First-principles data

When PdAsSe (space group P2₁3, no. 198) is calculated with GGA-PBEsol, the density of states within about 0.4 eV of the Fermi level is 0.434 states/eV per atom, the shear modulus (Hill average) is 41.39 GPa, the Young's modulus (Hill average) is 110.8 GPa, the elastic constant C11 is 189.2 GPa, the elastic constant C12 is 77.81 GPa and the elastic constant C44 is 33.88 GPa.

When ZnS (F-43m) is measured, the band gap is 3.8 eV (cubic, single crystal). When zinc-blende ZnS (space group F4̄3m, no. 216) is calculated with GLLB-SC, the computed band gap is 3.7 eV.

When ordered In₀.₂₅Ga₀.₇₅Sb (space group P4̄m2, no. 115) is calculated with LAK, the formation energy is -0.3 eV/atom.

We ran r²SCAN+D4 on γ-GaSe (space group R3m) and found that its magnetic moment is 0.0 μB/atom.